Calculated properties

When BLa2Pd6Sb (space group R-3m) is calculated with r²SCAN, the permittivity at 633 nm (ε1) is 0.83 and the permittivity at 633 nm (ε2) is 17.
When Ag2BaInMg (space group I-4m2) is calculated with r²SCAN, the permittivity at 633 nm (ε1) is -12 and the permittivity at 633 nm (ε2) is 8.4.
We ran r²SCAN on Hf4Rh3Zn (space group I4/mmm) and found that its permittivity at 633 nm (ε1) is -2.9 and its permittivity at 633 nm (ε2) is 13.
When Ca2Pd2Sb (space group C2/c) is calculated with r²SCAN, the permittivity at 633 nm (ε1) is 0.88 and the permittivity at 633 nm (ε2) is 16.
We ran r²SCAN on Mg3N3W (space group Cmcm) and found that its permittivity at 633 nm (ε1) is 8.7 and its permittivity at 633 nm (ε2) is 6.4.
When NiSe (space group R-3m) is calculated with r²SCAN+rVV10, the permittivity at 633 nm (ε1) is -12 and the permittivity at 633 nm (ε2) is 15.
When Mo2C (space group Pnnm) is calculated with r²SCAN, the permittivity at 633 nm (ε1) is -1.5 and the permittivity at 633 nm (ε2) is 23.
When PSiZn (space group C2/m) is calculated with r²SCAN, the permittivity at 633 nm (ε1) is 15 and the permittivity at 633 nm (ε2) is 2.3.
When AuBa6Ir2 (space group P-31m) is calculated with r²SCAN, the permittivity at 633 nm (ε1) is -0.14 and the permittivity at 633 nm (ε2) is 9.3.
We ran r²SCAN on O8RuSnSr4 (space group P4/mmm) and found that its permittivity at 633 nm (ε1) is 4.5 and its permittivity at 633 nm (ε2) is 0.16.
We ran r²SCAN on CN7Ti8 (space group Fm-3m) and found that its permittivity at 633 nm (ε1) is -6.5 and its permittivity at 633 nm (ε2) is 2.5.
When Si2Ti3 (space group P4/mbm) is calculated with r²SCAN, the permittivity at 633 nm (ε1) is 3.0 and the permittivity at 633 nm (ε2) is 19.
We ran r²SCAN on AuGa3Y (space group I-4m2) and found that its permittivity at 633 nm (ε1) is 2.6 and its permittivity at 633 nm (ε2) is 22.
We ran r²SCAN on CaCo2Ga (space group P6_3/mmc) and found that its permittivity at 633 nm (ε1) is -2.7 and its permittivity at 633 nm (ε2) is 12.
We ran r²SCAN on Fe4TaTi5 (space group P4/mmm) and found that its permittivity at 633 nm (ε1) is 13 and its permittivity at 633 nm (ε2) is 34.
When AuPd4Sn (space group C2/m) is calculated with r²SCAN, the permittivity at 633 nm (ε1) is -7.8 and the permittivity at 633 nm (ε2) is 16.